r2SCAN+U run on Mn2VF6 [P4_2/mnm, tetragonal], evaluated at temperature T = 300 K finished: frequency below which heat is carried (50%) = 75 cm-1, frequency below which heat is carried (90%) = 184 cm-1
DFT-r2SCAN run on ZnMnAl4Se8 [C2, monoclinic], evaluated at temperature T = 600 K finished: frequency below which heat is carried (50%) = 39 cm-1, frequency below which heat is carried (90%) = 82 cm-1
DFT-r2SCAN run on Y5Ge3 [P6_3/mcm, hexagonal], evaluated at temperature T = 600 K finished: frequency below which heat is carried (50%) = 65 cm-1, frequency below which heat is carried (90%) = 139 cm-1
r2SCAN+rVV10 run on LaAgSnSe3 [P21/m], at 300 K finished: frequency below which heat is carried (50%) = 26 cm-1, frequency below which heat is carried (90%) = 111 cm-1
r2SCAN+rVV10 run on Ba2HI2F [P-4m2, tetragonal], evaluated at temperature T = 300 K finished: frequency below which heat is carried (50%) = 51 cm-1, frequency below which heat is carried (90%) = 84 cm-1
r2SCAN+U run on La4Ni3O8 [I4/mmm], at 300 K finished: frequency below which heat is carried (50%) = 80 cm-1, frequency below which heat is carried (90%) = 363 cm-1
DFT-r2SCAN run on PrBO3 [Pnma, orthorhombic], evaluated at temperature T = 300 K finished: frequency below which heat is carried (50%) = 68 cm-1, frequency below which heat is carried (90%) = 230 cm-1
r2SCAN+rVV10 run on BaAl2S4 [P4/nbm, tetragonal], evaluated at temperature T = 600 K finished: frequency below which heat is carried (50%) = 118 cm-1, frequency below which heat is carried (90%) = 266 cm-1